B2Cr2Mg in I4/mmm by DFT-r2SCAN => shear strain at the peak stress 20 %, ideal shear strength of the (001) planes along a 15.3 GPa